With Boltzmann equation in r2SCAN+rVV10, we obtain for rhombohedral SrAl$_2$Ge$_2$As$_2$ (space group No. 166) (temperature: 300) a mean lattice thermal conductivity at 300 K by the Boltzmann equation in r2SCAN of 14.58 W/(m K), a lattice thermal conductivity in r2SCAN with dispersion forces at 300 K in the worst direction of 10.55 W/(m K), a ratio of the lattice thermal conductivity in r2SCAN with dispersion forces at 300 K in the best direction to that in the worst of 1.6, a mean width of the phonons, as a share of their frequency, in r2SCAN with dispersion forces at 300 K of 0.6 % and a share of the lattice thermal conductivity that is tunnelling between modes at 300 K by the Boltzmann equation in r2SCAN of 1.00 %. Calculations on trigonal BaMnTeO$_6$ (space group No. 163) (temperature: 300) with Boltzmann equation in r2SCAN (remark: without scattering by spins) yield a mean lattice thermal conductivity at 300 K by the Boltzmann equation in r2SCAN of 7.42 W/(m K), a lattice thermal conductivity in r2SCAN at 300 K in the worst direction of 4.32 W/(m K) and a ratio of the best direction's lattice thermal conductivity to the worst's at 300 K by the Boltzmann equation in r2SCAN of 2.08. Calculations on monoclinic CsRbSnSiTe$_4$ (space group No. 14) (temperature: 300) with Boltzmann equation in r2SCAN+rVV10 yield a mean lattice thermal conductivity at 300 K by the Boltzmann equation in r2SCAN of 0.19 W/(m K), a lattice thermal conductivity in its worst direction at 300 K by the Boltzmann equation in r2SCAN of 0.17 W/(m K), a ratio of the best direction's lattice thermal conductivity to the worst's at 300 K by the Boltzmann equation in r2SCAN of 1.20, a mean width of the phonons, as a share of their frequency, in r2SCAN with dispersion forces at 300 K of 7.2 % and a share of the lattice thermal conductivity that is tunnelling between modes in r2SCAN with dispersion forces at 300 K of 59 %. Calculations on tetragonal CuAuAl$_2$Te$_4$ (space group No. 82) (temperature: 300) with Boltzmann equation in r2SCAN+rVV10 yield a mean lattice thermal conductivity at 300 K by the Boltzmann equation in r2SCAN of 1.35 W/(m K), a lattice thermal conductivity in its worst direction at 300 K by the Boltzmann equation in r2SCAN of 1.15 W/(m K), a ratio of the best direction's lattice thermal conductivity to the worst's at 300 K by the Boltzmann equation in r2SCAN of 1.27, a mean width of the phonons, as a share of their frequency, at 300 K by the Boltzmann equation in r2SCAN of 3.63 % and a share of the lattice thermal conductivity that is tunnelling between modes at 300 K by the Boltzmann equation in r2SCAN of 6.49 %. With Boltzmann equation in r2SCAN+rVV10, we obtain for tetragonal MgCdZnAs$_2$ (space group No. 142) (temperature: 300) a mean lattice thermal conductivity at 300 K by the Boltzmann equation in r2SCAN of 1.06 W/(m K), a lattice thermal conductivity in its worst direction at 300 K by the Boltzmann equation in r2SCAN of 1.00 W/(m K), a ratio of the best direction's lattice thermal conductivity to the worst's at 300 K by the Boltzmann equation in r2SCAN of 1.09, a mean width of the phonons, as a share of their frequency, in r2SCAN with dispersion forces at 300 K of 5.1 % and a share of the lattice thermal conductivity that is tunnelling between modes in r2SCAN with dispersion forces at 300 K of 29 %. Calculations on tetragonal ScTiSbO$_6$ (space group No. 102) (temperature: 300, grain: 20) with Boltzmann equation in r2SCAN yield a mean lattice thermal conductivity at 300 K by the Boltzmann equation in r2SCAN of 12.58 W/(m K), a lattice thermal conductivity in its worst direction at 300 K by the Boltzmann equation in r2SCAN of 12.43 W/(m K), a ratio of the best direction's lattice thermal conductivity to the worst's at 300 K by the Boltzmann equation in r2SCAN of 1.04, a mean width of the phonons, as a share of their frequency, at 300 K by the Boltzmann equation in r2SCAN of 1.72 %, a share of the lattice thermal conductivity that is tunnelling between modes at 300 K by the Boltzmann equation in r2SCAN of 5.05 % and a mean lattice thermal conductivity in r2SCAN at 300 K in grains of 20 nm of 4.9 W/(m K). With Boltzmann equation in r2SCAN+rVV10, we obtain for monoclinic HfTiS$_6$ (space group No. 6) (temperature: 300) a mean lattice thermal conductivity at 300 K by the Boltzmann equation in r2SCAN of 7.60 W/(m K), a lattice thermal conductivity in r2SCAN with dispersion forces at 300 K in the worst direction of 1.32 W/(m K), a ratio of the best direction's lattice thermal conductivity to the worst's at 300 K by the Boltzmann equation in r2SCAN of 10.49, a mean width of the phonons, as a share of their frequency, in r2SCAN with dispersion forces at 300 K of 2.5 % and a share of the lattice thermal conductivity that is tunnelling between modes at 300 K by the Boltzmann equation in r2SCAN of 2.19 %. Calculations on rhombohedral ScSbPo$_3$ (space group No. 160) (temperature: 300) with Boltzmann equation in r2SCAN+rVV10 yield a mean lattice thermal conductivity at 300 K by the Boltzmann equation in r2SCAN of 2.21 W/(m K), a lattice thermal conductivity in r2SCAN with dispersion forces at 300 K in the worst direction of 1.09 W/(m K), a ratio of the best direction's lattice thermal conductivity to the worst's at 300 K by the Boltzmann equation in r2SCAN of 2.55, a mean width of the phonons, as a share of their frequency, in r2SCAN with dispersion forces at 300 K of 1.8 % and a share of the lattice thermal conductivity that is tunnelling between modes at 300 K by the Boltzmann equation in r2SCAN of 2.30 %. Calculations on monoclinic Tl$_2$Ag$_2$HgZn$_3$As$_4$Se$_{12}$ (space group No. 5) (temperature: 300) with Boltzmann equation in r2SCAN yield a mean lattice thermal conductivity at 300 K by the Boltzmann equation in r2SCAN of 0.28 W/(m K), a lattice thermal conductivity in its worst direction at 300 K by the Boltzmann equation in r2SCAN of 0.28 W/(m K), a ratio of the best direction's lattice thermal conductivity to the worst's at 300 K by the Boltzmann equation in r2SCAN of 1.03, a mean width of the phonons, as a share of their frequency, in r2SCAN at 300 K of 5.8 % and a share of the lattice thermal conductivity that is tunnelling between modes in r2SCAN at 300 K of 56 %. Calculations on monoclinic WMoO$_6$ (space group No. 7) (temperature: 300) with Boltzmann equation in r2SCAN yield a mean lattice thermal conductivity at 300 K by the Boltzmann equation in r2SCAN of 6.21 W/(m K), a lattice thermal conductivity in its worst direction at 300 K by the Boltzmann equation in r2SCAN of 4.83 W/(m K), a ratio of the best direction's lattice thermal conductivity to the worst's at 300 K by the Boltzmann equation in r2SCAN of 1.78, a mean width of the phonons, as a share of their frequency, at 300 K by the Boltzmann equation in r2SCAN of 1.78 % and a share of the lattice thermal conductivity that is tunnelling between modes at 300 K by the Boltzmann equation in r2SCAN of 7.51 %.